Computed values

Ba₄Sb₂O (I4mm) by r2SCAN+rVV10 => net magnetization 0.0 μB/atom